Within PET-OMat-S (machine-learned potential), Hf₂Nb₃ (Fmmm) is found to have a volume of the unit cell of 395.0 Å³ and a number of atoms in the cell of 20.